DFT results

r2SCAN+rVV10 predicts that La₄SbTe₂Se (space group No. 10) has a CV,m at 50 K of 99.2 J/(mol K), a CV,m at 100 K of 162.4 J/(mol K), a CV,m at 200 K of 188.8 J/(mol K), a CV,m at 298 K of 194.4 J/(mol K), a CV,m at 600 K of 198.4 J/(mol K) and a CV,m at 1000 K of 199.2 J/(mol K).
DFT-r2SCAN predicts that Y₂TiGe₂ (space group No. 127) has an energy above the convex hull of 79 meV/atom, an E_coh of 4.98 eV per atom, a total DOS at the Fermi energy of 0.44 per eV per atom, a γ_band of 5.15 mJ/(mol K²) and a ρ of 5.62 g/cm^3.
DFT-r2SCAN gives La₂Al₃Ge₂ (space group No. 12) an energy above the convex hull of 145 meV/atom, an E_coh of 4.31 eV per atom, a total DOS at the Fermi energy of 0.38 per eV per atom, a γ_band of 6.23 mJ/(mol K²) and a ρ of 5.33 g/cm^3.
r2SCAN+rVV10 predicts that Hf₀.₄₄Al₀.₂₉Si₀.₁₇Zr₀.₁O₁.₃₇₂N₀.₃₂₂ glass (remark: a learned potential made the glass) has a vibrational entropy (300 K) of 2.06 k_B per atom and a zero-point energy of 80.6 meV/atom.
PBEsol+DMFT predicts that Ti₂VPtN (space group No. 123) (-1% biaxial strain in the (110) plane) has a Sommerfeld coefficient γ of 10.745 mJ/(mol K²).
PBEsol+DMFT at 600 K with a fixed double counting predicts that HfZr₂Ni (space group No. 63) has a magnetic-ion PDOS normalized to the total DOS at the poorer DMFT gap edge (0 when the gap is absent or determined by a wide band) of 0.00 % and an electronic heat capacity coefficient by DMFT of 11.36 mJ/(mol K²).
DFT-r2SCAN predicts that Sc3CrGa3Ge2 (space group P-62m) has an energy above the convex hull of 37 meV/atom, an E_coh of 4.14 eV per atom, a total DOS at the Fermi energy of 0.29 per eV per atom, a γ_band of 6.21 mJ/(mol K²) and a ρ of 5.71 g/cm^3.
DFT-r2SCAN gives Pd₆AuSn (space group No. 12) an energy above the convex hull of 0.0 meV/atom, an E_coh of 4.21 eV per atom, a total DOS at the Fermi energy of 0.58 per eV per atom, a γ_band of 10.88 mJ/(mol K²), a ρ of 12.58 g/cm^3 and a spin-orbit-corrected formation energy per atom of -0.299 eV per atom.
DFT-r2SCAN predicts that Ca₃MnAl₃Si₂ (space group No. 189) has an energy above the convex hull of 66 meV/atom, an E_coh of 3.69 eV per atom, a total DOS at the Fermi energy of 0.28 per eV per atom, a γ_band of 6.03 mJ/(mol K²) and a ρ of 2.81 g/cm^3.
r2SCAN+rVV10 gives Hf₀.₆Y₀.₂₂Al₀.₁₈O₁.₃₀₉N₀.₃₂₇ glass (remark: a learned potential made the glass) a vibrational entropy (300 K) of 2.37 k_B per atom and a zero-point energy of 69.5 meV/atom.
PET-OMAD-S (machine-learned potential) predicts that CdMg₃O₄ (space group No. 65) has a lowest zone-centre optic mode frequency (negative when imaginary) of 146.7 cm⁻¹, a mean linear thermal expansivity at 300 K of 11.64 ×10⁻⁶ K⁻¹, a mode-averaged Grüneisen parameter at T = 300 K of 1.650, a heat capacity at 300 K under constant pressure of 163.84 J/(mol K) and a S(298.15 K) of 147.44 J/(mol K).
PBEsol+DMFT gives TiNiCo2 (space group P4/mmm) (at 2.5 GPa) a Sommerfeld coefficient γ of 18.468 mJ/(mol K²).
r2SCAN+rVV10 gives Sr₃PdBi₃ (space group No. 12) an energy above the convex hull of 60 meV/atom, an E_coh of 3.44 eV per atom, a total DOS at the Fermi energy of 0.43 per eV per atom, a γ_band of 7.00 mJ/(mol K²), a ρ of 7.38 g/cm^3 and a spin-orbit-corrected formation energy per atom of -0.871 eV per atom.
r2SCAN+rVV10 predicts that Sn3PSe2 (space group I4/mmm) has an energy above the convex hull of 79 meV/atom, an E_coh of 3.49 eV per atom, a total DOS at the Fermi energy of 0.35 per eV per atom, a γ_band of 4.92 mJ/(mol K²), a ρ of 6.07 g/cm^3 and a spin-orbit-corrected formation energy per atom of -0.253 eV per atom.
DFT-r2SCAN gives Hf₂ZrNiIr₂Al₃ (space group No. 38) an energy above the convex hull of 9 meV/atom, an E_coh of 6.25 eV per atom, a total DOS at the Fermi energy of 0.42 per eV per atom, a γ_band of 8.91 mJ/(mol K²), a ρ of 10.81 g/cm^3 and a spin-orbit-corrected formation energy per atom of -0.907 eV per atom.
DFT-r2SCAN predicts that ScNiZn₄ (space group No. 12) has an energy above the convex hull of 68 meV/atom, an E_coh of 2.70 eV per atom, a total DOS at the Fermi energy of 0.42 per eV per atom, a γ_band of 5.88 mJ/(mol K²) and a ρ of 6.71 g/cm^3.
DFT-r2SCAN gives Ba₃Pd₄Ge₂ (space group No. 12) an energy above the convex hull of 95 meV/atom, an E_coh of 4.03 eV per atom, a total DOS at the Fermi energy of 0.61 per eV per atom, a γ_band of 12.96 mJ/(mol K²) and a ρ of 7.23 g/cm^3.
PBEsol+DMFT predicts that Ta2VRu (space group P4/mmm) has a Sommerfeld coefficient γ of 4.844 mJ/(mol K²).
DFT-r2SCAN gives Y2AuGa2 (space group C2/m) an energy above the convex hull of 17 meV/atom, an E_coh of 4.31 eV per atom, a total DOS at the Fermi energy of 0.39 per eV per atom, a γ_band of 4.60 mJ/(mol K²), a ρ of 7.79 g/cm^3 and a spin-orbit-corrected formation energy per atom of -0.859 eV per atom.
DFT-r2SCAN gives NbW₃ (space group No. 71) a lowest zone-centre optic mode frequency (negative when imaginary) of 152.8 cm⁻¹, a mean linear thermal expansivity at 300 K of 4.511 ×10⁻⁶ K⁻¹, a mode-averaged Grüneisen parameter at T = 300 K of 1.583, a heat capacity at 300 K under constant pressure of 95.44 J/(mol K) and a S(298.15 K) of 125.56 J/(mol K).
PBEsol+DMFT predicts that V₂CoNi₂Si₄ (space group No. 156) has a Sommerfeld coefficient γ of 47.241 mJ/(mol K²).
DFT-r2SCAN predicts that CaMg3Pd (space group Pnma) has an energy above the convex hull of 14 meV/atom, an E_coh of 2.64 eV per atom, a total DOS at the Fermi energy of 0.48 per eV per atom, a γ_band of 5.60 mJ/(mol K²) and a ρ of 3.08 g/cm^3.
DFT-r2SCAN predicts that Sc5IrBi2 (space group Pnma) has an energy above the convex hull of 0.0 meV/atom, an E_coh of 4.78 eV per atom, a total DOS at the Fermi energy of 0.64 per eV per atom, a γ_band of 12.00 mJ/(mol K²), a ρ of 7.40 g/cm^3 and a spin-orbit-corrected formation energy per atom of -0.781 eV per atom.
r2SCAN+rVV10 gives PbSnTe₂ (space group No. 160) a CV,m at 50 K of 66.4 J/(mol K), a CV,m at 100 K of 88.8 J/(mol K), a CV,m at 200 K of 96.8 J/(mol K), a CV,m at 298 K of 98.4 J/(mol K), a CV,m at 600 K of 99.6 J/(mol K) and a CV,m at 1000 K of 99.6 J/(mol K).